Simulation summary

Formula	Space group	Method	Remark	Result	expt.
lead cadmium oxide (Pb<sub>3</sub>Cd<sub>2</sub>O<sub>8</sub>)	C2/m	r²SCAN	-	energy above the convex hull 48 meV per atom; cohesion energy 3.60 eV atom⁻¹; mass density 8.26 g/cm^3; formation energy E<sub>f</sub> calculated with spin–orbit coupling (SOC) -0.981 eV atom⁻¹	-
lithium copper iodide (Li<sub>2</sub>CuI<sub>4</sub>)	P-42m	r2SCAN+rVV10	-	energy above the convex hull 85 meV per atom; cohesion energy 2.65 eV atom⁻¹; mass density 4.17 g/cm^3; formation energy E<sub>f</sub> calculated with spin–orbit coupling (SOC) -0.758 eV atom⁻¹	-
cesium dysprosium zinc telluride (CsDyZnTe<sub>3</sub>)	Cmcm	r2SCAN+rVV10	4f levels left out	energy above the convex hull 0.0 meV per atom; mass density 5.81 g/cm^3; formation energy E<sub>f</sub> calculated with spin–orbit coupling (SOC) -1.296 eV atom⁻¹	density = 5.803 g/cm³ (orthorhombic, 153 K, calculated from X-ray cell)
neptunium selenide (Np<sub>3</sub>Se<sub>5</sub>)	Pnma	r²SCAN	-	energy above the convex hull 0.0 meV per atom; cohesion energy 5.08 eV atom⁻¹; mass density 8.93 g/cm^3; formation energy E<sub>f</sub> calculated with spin–orbit coupling (SOC) -1.803 eV atom⁻¹	-
intermetallic SrMg<sub>2</sub>Bi<sub>2</sub>	I4/mmm	r2SCAN+rVV10	-	energy above the convex hull 95 meV per atom; cohesion energy 2.79 eV atom⁻¹; mass density 6.01 g/cm^3; formation energy E<sub>f</sub> calculated with spin–orbit coupling (SOC) -0.630 eV atom⁻¹	-
K2LaCeS4	P2/m, No. 10	r2SCAN+rVV10	-	energy above the convex hull 0.0 meV per atom; cohesion energy 5.01 eV atom⁻¹; mass density 3.56 g/cm^3	-
rubidium yttrium neptunium oxide (Rb<sub>2</sub>Y<sub>2</sub>NpO<sub>6</sub>)	C2/m	r2SCAN+U	-	energy above the convex hull 30 meV per atom; mass density 5.43 g/cm^3	-
Sr<sub>4</sub>GeAs<sub>4</sub>	P-43n	r2SCAN+rVV10	-	energy above the convex hull 0.0 meV per atom; cohesion energy 3.87 eV atom⁻¹; mass density 4.59 g/cm^3	-
C<sub>5</sub>H<sub>9</sub>NO<sub>2</sub>	P2<sub>1</sub>2<sub>1</sub>2<sub>1</sub>	r2SCAN+rVV10	-	energy above the convex hull 113 meV per atom; cohesion energy 4.51 eV atom⁻¹; mass density 1.47 g/cm^3	-
dysprosium thulium nitride (Dy<sub>2</sub>TmN<sub>3</sub>)	P-3m1	r²SCAN	4f levels left out	energy above the convex hull 5 meV per atom; mass density 10.38 g/cm^3	-
lanthanum molybdenum oxide (LaMoO<sub>4</sub>)	Cmcm	r2SCAN+U	-	energy above the convex hull 54 meV per atom; mass density 5.42 g/cm^3	-
double perovskite Cs<sub>2</sub>KInF<sub>6</sub>	-	r²SCAN	-	energy above the convex hull 0.0 meV per atom; cohesion energy 4.01 eV atom⁻¹; mass density 4.47 g/cm^3	-
BaNb<sub>3</sub>O<sub>7</sub>N	Cm	r²SCAN	-	energy above the convex hull 102 meV per atom; cohesion energy 6.57 eV atom⁻¹; mass density 5.00 g/cm^3	-
calcium manganese oxide (CaMnO<sub>3</sub>)	P6<sub>3</sub>22	r2SCAN+U	-	energy above the convex hull 25 meV per atom; mass density 3.76 g/cm^3	-
Cs<sub>2</sub>LiCr(CN)<sub>6</sub>	Fm-3m	r²SCAN	-	energy above the convex hull 163 meV per atom; cohesion energy 5.30 eV atom⁻¹; mass density 2.56 g/cm^3	-
strontium platinum oxide (Sr<sub>2</sub>PtO<sub>4</sub>)	Pbam	r²SCAN	-	energy above the convex hull 59 meV per atom; cohesion energy 5.01 eV atom⁻¹; mass density 7.22 g/cm^3; formation energy E<sub>f</sub> calculated with spin–orbit coupling (SOC) -2.080 eV atom⁻¹	-
scandium telluride (Sc<sub>2</sub>Te)	C2/m	r2SCAN+rVV10	-	energy above the convex hull 74 meV per atom; cohesion energy 4.52 eV atom⁻¹; mass density 4.59 g/cm^3; formation energy E<sub>f</sub> calculated with spin–orbit coupling (SOC) -0.868 eV atom⁻¹	-
rubidium titanium oxide (RbTi<sub>4</sub>O<sub>8</sub>)	Cm	r2SCAN+U	-	energy above the convex hull 2 meV per atom; mass density 4.29 g/cm^3	-
Co(SO<sub>4</sub>)F	P-1	r2SCAN+U	-	energy above the convex hull 32 meV per atom; mass density 3.44 g/cm^3	-
(O<sub>2</sub>)Mn<sub>2</sub>F<sub>9</sub>	C2/c	r2SCAN+U+rVV10	-	energy above the convex hull 0.0 meV per atom; mass density 3.31 g/cm^3	-
Ba<sub>7</sub>Ca<sub>2</sub>Mn<sub>3</sub>V<sub>2</sub>O<sub>20</sub>	R-3m	r2SCAN+U	-	energy above the convex hull 0.0 meV per atom; mass density 5.33 g/cm^3	-
KS3	P21/c	r2SCAN+rVV10	-	energy above the convex hull 1 meV per atom; cohesion energy 3.17 eV atom⁻¹; mass density 2.11 g/cm^3	KS3 (phase not stated): density = 2.21 g/cm³
Ba4BiAsI2	P2/m, No. 10	r2SCAN+rVV10	-	energy above the convex hull 11 meV per atom; cohesion energy 3.83 eV atom⁻¹; mass density 5.16 g/cm^3; formation energy E<sub>f</sub> calculated with spin–orbit coupling (SOC) -1.647 eV atom⁻¹	-
rubidium lithium niobium bromide (RbLiNbBr<sub>6</sub>)	P-31c	r2SCAN+rVV10	-	energy above the convex hull 63 meV per atom; cohesion energy 3.39 eV atom⁻¹; mass density 3.67 g/cm^3	-
Ba<sub>2</sub>InSbS<sub>5</sub>	Cmc2<sub>1</sub>	r2SCAN+rVV10	-	energy above the convex hull 10 meV per atom; cohesion energy 4.28 eV atom⁻¹; mass density 4.63 g/cm^3; formation energy E<sub>f</sub> calculated with spin–orbit coupling (SOC) -1.465 eV atom⁻¹	-
Rb<sub>2</sub>NaBAs<sub>2</sub>	C2/m	r2SCAN+rVV10	-	energy above the convex hull 18 meV per atom; cohesion energy 3.01 eV atom⁻¹; mass density 3.19 g/cm^3	-
LiThF5	I41/a	r²SCAN	-	energy above the convex hull 0.0 meV per atom; cohesion energy 5.80 eV atom⁻¹; mass density 5.89 g/cm^3; formation energy E<sub>f</sub> calculated with spin–orbit coupling (SOC) -4.097 eV atom⁻¹	-
Nd4V5Si4O22	P-1	r2SCAN+U	4f levels left out	energy above the convex hull 0.0 meV per atom; mass density 5.28 g/cm^3; μ<sub>net</sub> without 4f moments 9 μB per formula unit	-
neodymium yttrium copper oxide (NdYCu<sub>2</sub>O<sub>4</sub>)	P-3m1	r²SCAN	4f levels left out	energy above the convex hull 45 meV per atom; mass density 5.41 g/cm^3	-
Rb4CePm3S8	R-3m	r2SCAN+rVV10	-	energy above the convex hull 0.0 meV per atom; mass density 4.22 g/cm^3; total magnetization excluding the 4f moments of promethium 1 μB per formula unit	-
C11H12F6	P-1	r2SCAN+rVV10	-	energy above the convex hull 180 meV per atom; cohesion energy 4.66 eV atom⁻¹; mass density 1.66 g/cm^3	-
K2CePa2Se6	C2/m	r2SCAN+rVV10	-	energy above the convex hull 58 meV per atom; cohesion energy 5.01 eV atom⁻¹; mass density 5.31 g/cm^3; formation energy E<sub>f</sub> calculated with spin–orbit coupling (SOC) -1.717 eV atom⁻¹	-